## HoN (Fm-3m)
PBE results
cell volume V (Z = 4): 115.9 Å³

## V3Ru4Ga (Pmmm, #47)
r2SCAN results
unit-cell volume (8 atoms): 107.0 Å³
volume per atom: 13.38 Å³

## Yb2Te2S2O13 (P-1)
r2SCAN results
unit cell volume (38 atoms): 555.6 Å³

## VCu3 (P63/mmc, #194)
r2SCAN results
unit cell volume (8 atoms): 99.43 Å³
volume per atom: 12.43 Å³

## Fe11O12 (P-1)
r²SCAN+U results
volume of the unit cell: 237.6 Å³
number of atoms in the cell: 23
volume per atom: 10.33 Å³

## CdI2-type TiTe2
LDA results
conventional cell volume: 73.02 Å³
number of atoms in the cell: 3

## ThNiAl2Si (I4mm, #107)
r2SCAN results
unit cell volume: 176.8 Å³
number of atoms in the cell: 10

## HfW2Ge3Si3 (I4mm, #107)
PBEsol results
cell volume V: 267.2 Å³
number of formula units Z: 2
volume per atom: 14.84 Å³

## ordered Ge0.1Si0.9 (R3m, #160)
PET-OMAD-S (machine-learned potential) results
volume of the conventional unit cell (hexagonal axes): 607.9 Å³
number of atoms in the cell: 30

## WB2 (R-3m, #166)
r2SCAN results
unit cell volume (hexagonal axes): 86.02 Å³
number of formula units Z: 3

## RbBi2VO6 (Cc, #9)
r²SCAN+rVV10 results
cell volume V: 676.8 Å³
number of formula units Z: 4
volume per atom: 16.92 Å³

## Sc2AlN3 (Immm)
PET-OMat-S (machine-learned potential) results
cell volume V (12 atoms): 127.2 Å³
volume per atom: 10.60 Å³

## In2GeSe5 (R-3m, #166)
r²SCAN+rVV10 results
volume of the unit cell (hexagonal axes, Z = 3): 575.8 Å³

## cubic perovskite LiBaF3
r²SCAN+rVV10 results
unit cell volume: 62.10 Å³
number of atoms in the cell: 5
volume per atom: 12.42 Å³

## LiV3O4 (I4/mmm, #139)
r²SCAN+U results
unit-cell volume: 149.3 Å³
number of atoms in the cell: 16

## Mg4PdAl (I422)
MACE-MPA-0 (machine-learned potential) results
unit-cell volume: 237.8 Å³
number of atoms in the cell: 12

## TaCl4 (C2/m)
r2SCAN results
unit-cell volume (Z = 4): 522.8 Å³
volume per atom: 26.14 Å³

## HfTaGaC (P-3m1, #164)
r2SCAN results
volume of the conventional unit cell (8 atoms): 121.1 Å³
volume per atom: 15.14 Å³

## Tl3Ce3SnS8 (R-3m, #166)
r²SCAN+rVV10 results
cell volume V (hexagonal axes, Z = 3): 1297 Å³

## MnIr3C (R3m)
PBE results
cell volume V (hexagonal axes, Z = 3): 193.7 Å³

## Cs2HgPbSe4 (I-4, #82)
PET-OMAD-S (machine-learned potential) results
unit cell volume: 579.2 Å³
number of atoms in the cell: 16
volume per atom: 36.20 Å³

## Co (I4/mmm, #139)
MACE-MPA-0 (machine-learned potential) results
conventional cell volume (2 atoms): 22.20 Å³
volume per atom: 11.10 Å³

## Ti5Ir (Cmmm, #65)
r2SCAN results
cell volume: 194.3 Å³
number of atoms in the cell: 12

## Mn2Fe2Co (C2/m, #12)
MEAM (force field) results
unit cell volume (10 atoms): 117.7 Å³
volume per atom: 11.77 Å³